DFT results

Calculations on α-Sm (space group R-3m) with PBE0 yield a volume of the conventional unit cell (hexagonal axes) of 319.9 Å³ and a number of atoms in the cell of 9.
With HSEsol, we obtain for tetragonal PtS (platinum sulfide) (space group P42/mmc) a volume of the unit cell of 72.66 Å³, a number of atoms in the cell of 4 and a volume per atom of 18.16 Å³.
Calculations on monoclinic BiSb5Te9 (space group Cm) with PBE+D3(BJ) yield a cell volume of 955.7 Å³, a number of formula units Z of 2 and a volume per atom of 31.86 Å³.
Calculations on rhombohedral MgFeF6 (magnesium iron fluoride) (space group R-3) with PET-OMat-S (machine-learned potential) yield a unit cell volume (hexagonal axes, Z = 3) of 311.7 Å³.